First-principles data

1. HgCo(SeCN)4 (I-4): r²SCAN electron eff. mass (ab plane) 6.7 mₑ, electron effective mass along the c axis 7.7 mₑ